DFT results

SrZnSe2 (space group Pmn21) was studied in ensemble Monte Carlo (on r²SCAN's valleys corrected by HSE06), where its mean velocity of electrons over their first 50 nm at 100 kV/cm equals 0.89 10⁷ cm/s and its drift velocity of electrons at 100 kV/cm equals 0.96 10⁷ cm/s.